DFT results

cubic perovskite potassium niobate; WC; theoretical minimum direct energy gap 2.186 eV
IrCo5Ni [Cmmm, no. 65], +3% (100) biaxial strain; MACE-MPA-0 (machine-learned potential); ΔE vs. the undeformed cell 16.63 meV per atom; average in-plane stress (σxx + σyy)/2 (tensile > 0) 6.823 GPa